DFT results

TiHf2C3 (Immm) by SevenNet-l3i5 (machine-learned potential) => volume of the unit cell 142.0 Å³, number of atoms in the cell 12, volume per atom 11.83 Å³
RuSc2Mg (P4/mmm) by vdW-DF3-opt2 => volume of the unit cell (Z = 1) 79.19 Å³, volume per atom 19.80 Å³
CuAgAl2Se2Te2 (P1) by PBEsol => volume of the unit cell (8 atoms) 202.6 Å³
ZnMg3Si2O8 (P-3m1) by vdW-DF => volume of the unit cell 156.2 Å³, number of atoms in the cell 14, volume per atom 11.16 Å³
trigonal Se by optB88-vdW => volume of the unit cell (3 atoms) 80.65 Å³, volume per atom 26.88 Å³
TaTiRh2 (P4/mmm) by TM => volume of the unit cell 61.45 Å³, number of formula units Z 1, volume per atom 15.36 Å³
AsSAt (P2_1/m) by HSE03 => volume of the unit cell (6 atoms) 201.6 Å³
YbTi(PO4)2 (C2/m) by r2SCAN+U => volume of the unit cell (Z = 2) 289.7 Å³, volume per atom 12.07 Å³
Pt10InSn (C2/m) by r2SCAN-L => volume of the unit cell (24 atoms) 392.2 Å³
Nb2RhIrBa2F2 (P-4m2) by PBEsol => volume of the unit cell 195.3 Å³, number of formula units Z 1
NiPd2Si6 (Immm) by SevenNet-l3i5 (machine-learned potential) => volume of the unit cell 274.3 Å³, number of atoms in the cell 18, volume per atom 15.24 Å³
FeLa4Sb2Se10 (Pbcm) by HSE06+D3 (remark: D3 may have made this false) => volume of the unit cell 1656 Å³, number of atoms in the cell 68